Ba$_{2}$OTe (P4/nmm), Te-site F
functional: r2SCAN+rVV10 with HSE06 band edges
ε(+1/0) − E$_{v}$: 2.35 eV